Simulation summary

## CrVTe₄ [Pnma, #62]
optB88-vdW results
cell volume V: 612.7 Å³
number of formula units Z: 4
volume per atom: 25.53 Å³

## Sb4Te4I3Cl [Cm]
r²SCAN+D3(BJ) results
volume of the conventional unit cell (24 atoms): 858.2 Å³

## chalcostibite CuSbS₂
optB86b-vdW results
conventional cell volume (16 atoms): 331.8 Å³

## WMoO₆ [P4cc, #103]
DFT-PBEsol results
cell volume: 215.6 Å³
number of formula units Z: 2

## AgBaN [I4/mmm, #139]
r²SCAN+rVV10 results
cell volume (Z = 8): 545.5 Å³

## LiBiS2 [I41/amd]
DFT-r2SCAN results
cell volume V: 345.4 Å³
number of formula units Z: 4

## β-LiAg [Pm3̄m, #221]
revPBE results
unit cell volume (Z = 1): 33.45 Å³
volume per atom: 16.73 Å³

## TiMoN2 [P-6m2]
SCAN results
unit-cell volume (4 atoms): 39.21 Å³